We ran r2SCAN+U on CuMgV$_2$O$_6$ (copper magnesium vanadium oxide) (space group No. 14) and found that its largest atom-resolved magnetic moment is 0.79 μB. When BiAlNb6 (space group P4/mmm, #123) is calculated with r2SCAN meta-GGA, the largest atom-resolved magnetic moment is 0.64 μB, the J$_s$ is 0.00 T, the absolute spin polarisation at the Fermi level is 0.00 % and the min(E$_{non}$-FM) − E$_{FM}$ is -34 meV per magnetic atom. We ran r2SCAN meta-GGA on rutile iron dioxide and found that its largest atom-resolved magnetic moment is 2.93 μB and its J$_s$ is 0.00 T. When nickel ferrite (NiFe$_2$O$_4$) (space group No. 12) is calculated with r2SCAN+U, the largest atom-resolved magnetic moment is 3.90 μB, the J$_s$ is 0.00 T and the min(E$_{non}$-FM) − E$_{FM}$ is -197.3 meV per magnetic atom. Experimentally, NiFe2O4 (inverse spinel, Fd-3m) has an ordered moment of 4.73 μB (for Fe, octahedral B site, neutron diffraction). Experimentally, NiFe2O4 (spinel, Fd-3m) has a saturation magnetisation of 0.341 T (300 K).